DFT-PBEsol run on ScCoC2 (scandium cobalt carbide) in P4/nmm finished: unit cell volume = 78.60 Å³, number of atoms in the cell = 8, volume per atom = 9.824 Å³
PET-OMat-S (machine-learned potential) run on intermetallic ScVHg in I4mm (remark: not the ground state) finished: conventional cell volume = 115.0 Å³, number of atoms in the cell = 6